compound	symmetry	method	result
orthorhombic Rb₂PdIBr₃	Amm2	r2SCAN+rVV10	energy above the convex hull 22 meV per atom; cohesive energy Ec 2.99 eV per atom; density 4.07 g/cm³; formation energy with SOC -1.264 eV per atom
monoclinic SrFe₂(SeO₃)₄	P2/m	r2SCAN+U	energy above the convex hull 5 meV per atom; density 4.26 g/cm³
orthorhombic BaGd₂CuO₅	Pnma	r2SCAN+U	energy above the convex hull 0.0 meV per atom; density 7.76 g/cm³
monoclinic K₂In₂As₃	P2₁/c	r2SCAN+rVV10	energy above the convex hull 0.0 meV per atom; cohesive energy Ec 2.90 eV per atom; density 4.37 g/cm³